First-principles data

O4 Se1 Te1 (P2$_1$, monoclinic) / r²SCAN+rVV10 / cell volume V (24 atoms) 338.2 Å³
NbWCN (Pmn21) / LDA / unit cell volume 82.63 Å³ / number of atoms in the cell 8
CoAl4 (R-3m) / EAM (force field) / volume of the unit cell (hexagonal axes) 232.0 Å³ / number of atoms in the cell 15
rock-salt YbP / RPBE / unit-cell volume (Z = 4) 183.8 Å³